Simulation summary

[PET-MAD-S 1.6 (machine-learned potential)] WZrC2 (space group R-3m): unit cell volume (hexagonal axes, Z = 3) = 138.2 Å³
[PET-OMat-S (machine-learned potential)] Y2CoNi3Si3Ge (space group P-4m2): unit cell volume (Z = 1) = 150.7 Å³, volume per atom = 15.07 Å³
[MACE-MPA-0 (machine-learned potential)] TaW3 (space group Cmcm): unit-cell volume = 264.4 Å³, number of atoms in the cell = 16, volume per atom = 16.53 Å³
[DFT (PBE)] InB3N4 (space group P-6m2): volume of the conventional unit cell = 90.15 Å³, number of atoms in the cell = 8, volume per atom = 11.27 Å³
[MACE-MPA-0 (machine-learned potential)] KZrO3 (space group C2/m): unit cell volume = 303.9 Å³, number of atoms in the cell = 20
[DFT (r2SCAN)] Ti2PdRh5 (space group I4/mmm): conventional cell volume = 225.7 Å³, number of formula units Z = 2, volume per atom = 14.11 Å³
[DFT (r2SCAN)] ZnNiGa2S4 (space group I-4): unit cell volume (16 atoms) = 296.0 Å³
[AM05] KLi2CuO2 (space group I4mm): conventional cell volume (Z = 2) = 159.2 Å³
[r2SCAN+D4] ScTi2S4Cl3 (space group P-3): conventional cell volume (20 atoms) = 480.8 Å³
[WC] Mg2Zn3Te5 (space group I-4m2): unit cell volume = 601.0 Å³, number of formula units Z = 2
[PET-OMat-S (machine-learned potential)] LuRhAu2 (space group P4/mmm): unit-cell volume = 71.10 Å³, number of formula units Z = 1
[DFT (r2SCAN)] MgTi4C2N3 (space group P6_3/mmc): unit cell volume (Z = 2) = 200.0 Å³, volume per atom = 10.00 Å³
[MACE-MPA-0 (machine-learned potential)] Ba2PtNi3 (space group R-3m): unit cell volume (hexagonal axes) = 357.2 Å³, number of atoms in the cell = 18
[DFT (PBEsol)] YLuSi2O7 (space group C2/m): unit-cell volume (44 atoms) = 561.1 Å³
[r2SCAN+rVV10] Dy4ScS7 (space group C2/m): conventional cell volume (24 atoms) = 521.0 Å³
[PET-OMat-S (machine-learned potential)] BeZnTe2 (space group P3m1): cell volume (4 atoms) = 104.4 Å³
[r2SCAN+U] Ni6V2O11 (space group P-3): conventional cell volume = 224.4 Å³, number of formula units Z = 1
[MACE-MPA-0 (machine-learned potential)] SrPS4 (space group P-1): unit cell volume = 318.4 Å³, number of atoms in the cell = 12
[GFN1-xTB (tight binding)] Sn (space group Cmcm): conventional cell volume (24 atoms) = 892.4 Å³
[DFT (r2SCAN)] RbCr2PS (space group I4mm): cell volume V (Z = 2) = 224.0 Å³
[r2SCAN+rVV10] NaBeBr3 (space group C2/c): unit cell volume (Z = 8) = 1026 Å³, volume per atom = 25.65 Å³
[DFT (PBEsol)] Pt8Ge3Si5 (space group Pm): volume of the conventional unit cell = 246.7 Å³, number of formula units Z = 1, volume per atom = 15.42 Å³
[DFT (PBE)] Zn4SnSe4Te (space group R3m): unit-cell volume (hexagonal axes, Z = 3) = 920.1 Å³
[DFT (r2SCAN)] K2SnSeTe (space group P2_1/m): conventional cell volume (Z = 2) = 393.7 Å³, volume per atom = 39.37 Å³